First-principles data

formula; space group; functional; result
Nb2W3Mo2; I4/mmm; r2SCAN meta-GGA; "unit cell volume 229.0 Å³; number of atoms in the cell 14"
Zn2HgCdS4; Amm2, No. 38; DFT (PBEsol); "unit cell volume 350.9 Å³; number of atoms in the cell 16; volume per atom 21.93 Å³"
GaHf4Si; I422, No. 97; HSE06 hybrid DFT; "unit cell volume 231.7 Å³; number of atoms in the cell 12"
SiAs2O4F2; P1, No. 1; DFT (PBE); unit cell volume (Z = 1) 188.6 Å³
AgSbSn; Amm2; DFT (PBEsol); unit cell volume (Z = 2) 141.7 Å³
KB6; Pm-3m; r2SCAN meta-GGA; unit cell volume (7 atoms) 74.62 Å³
WNi2; P6/mmm; AM05; unit cell volume (3 atoms) 35.93 Å³
Al4Pt2Li; P4/mmm, No. 123; DFT (PBE); "unit cell volume (Z = 1) 109.2 Å³; volume per atom 15.60 Å³"
OsK2Br6; P2_1/c, No. 14; r2SCAN+rVV10; "unit cell volume (18 atoms) 533.0 Å³; volume per atom 29.61 Å³"
Os2ZrLu; Fm-3m, No. 225; r2SCAN meta-GGA; unit cell volume (Z = 4) 285.0 Å³
SbFeNi2O6; R3, No. 146; MACE-MPA-0 (machine-learned potential); "unit cell volume (hexagonal axes) 322.4 Å³; number of atoms in the cell 30"
γ-P3N5; Imm2, No. 44; r2SCAN meta-GGA; "unit cell volume 149.9 Å³; number of atoms in the cell 16"
VNbN; P4/nmm, No. 129; AM05; unit cell volume (6 atoms) 68.18 Å³
CsAu; Pm-3m; PBE+D3; "unit cell volume (Z = 1) 77.90 Å³; volume per atom 38.95 Å³"
Ga2Ag; P4/mmm, No. 123; r2SCAN meta-GGA; unit cell volume (Z = 1) 53.79 Å³
Bi2CN2O2; P63/mmc; SCAN; "unit cell volume 218.5 Å³; number of formula units Z 2"